First-principles data

## ZnHgTe2 (P-4m2)
LDA results
remark: doubtful: it includes the strain energy of another functional's geometry
energy of mixing from ZnTe and HgTe in the F-43m structure: 13.46 meV/atom